Simulation summary

Within r²SCAN+rVV10, 3R-tantalum diselenide is found to have an exfoliation energy of 21.8 meV/Å² and an exfoliation energy without the dispersion term of 4.44 meV/Å².
copper iodide (CuI) (P4/nmm) was studied in r²SCAN+rVV10, where its exfoliation energy equals 16.7 meV/Å², its exfoliation energy equals 69 meV/atom, its layer ionisation energy equals 4.90 eV and its layer electron affinity equals 2.30 eV.
CuSb6O8(SO4)2 (P-1) was studied in r²SCAN+U+rVV10, where its exfoliation energy equals 34.5 meV/Å².
Within r²SCAN+rVV10, ordered Hf0.5Zr0.5Se2 (C2/m) is found to have an exfoliation energy of 16.6 meV/Å², an exfoliation energy of 68 meV/atom and an exfoliation energy from a better stacking of 18.9 meV/Å².
Hf2SbSe6 (C2/m) was studied in r²SCAN+rVV10, where its exfoliation energy equals 16.9 meV/Å², its exfoliation energy equals 71 meV/atom, its exfoliation energy from a better stacking equals 18.5 meV/Å², its layer states at Fermi level equals 0.19 per eV per atom and its layer work function equals 5.76 eV.
Within r²SCAN+rVV10, La2SnBr8 (C2/m) is found to have an exfoliation energy of 11.9 meV/Å², an exfoliation energy of 61 meV/atom and a layer ionisation energy of 6.47 eV.